Computed values

## Ba2SmInSe5 (space group Cmc2_1, #36), after r2SCAN+rVV10 structural relaxation
HSE06 results
remark: 4f levels left out
calculated minimum direct band gap: 1.97 eV

## Cd2CoF6 (space group P42/mnm)
HSE06 results
calculated minimum direct band gap: 3.40 eV

## C14H15NO (space group P-1, #2)
HSE06 results
calculated minimum direct band gap: 4.72 eV
calculated band gap with SOC: 4.67 eV

## Sm2ScTaO7 (space group Imma, #74)
HSE06 results
remark: 4f levels left out
calculated minimum direct band gap: 4.94 eV

## EuPSe3 (space group P21/c)
r2SCAN+rVV10 results
calculated minimum direct band gap: 0.48 eV

## Ba2AuO2Br (space group R-3m, #166)
HSE06 results
calculated minimum direct band gap: 3.48 eV
calculated band gap with SOC: 3.36 eV
calculated direct gap E_g,dir with spin-orbit coupling included: 3.36 eV

## Ni(NH3)2Br2 (space group C2/m, #12)
HSE06 results
calculated minimum direct band gap: 3.86 eV

## Mg3(PO4)2·8H2O (space group C2/c)
HSE06 results
calculated minimum direct band gap: 6.98 eV
calculated band gap with SOC: 6.98 eV

## CaAg2ZrF8 (space group I-4, #82)
HSE06 results
calculated minimum direct band gap: 4.37 eV
calculated band gap with SOC: 4.31 eV

## barium nickel pyrophosphate (space group Pnma, #62)
HSE06 results
calculated minimum direct band gap: 3.55 eV
calculated band gap with SOC: 3.57 eV

## NaIn2CrCl6 (space group P21/c)
r2SCAN+U+rVV10 results
calculated minimum direct band gap: 1.76 eV

## CsNaCoBr4 (space group P2_1/m, #11)
r2SCAN+U+rVV10 results
calculated minimum direct band gap: 3.23 eV

## ordered MgSn0.5Ge0.5P2 (space group I-4, #82)
HSE06 results
calculated minimum direct band gap: 2.27 eV
calculated band gap with SOC: 2.26 eV

## WMo2Te6 (space group P3m1, #156)
HSE06 results
calculated minimum direct band gap: 1.31 eV
calculated band gap with SOC: 0.87 eV
calculated direct gap E_g,dir with spin-orbit coupling included: 0.93 eV

## perovskite cesium calcium hydride
r²SCAN results
calculated minimum direct band gap: 3.64 eV

## alpha-Bi2O3 (space group P21/c)
r2SCAN+D4 results
calculated minimum direct band gap: 2.93 eV
experimental value: Bi2O3 (β, tetragonal, P-421c): band gap 2.58 eV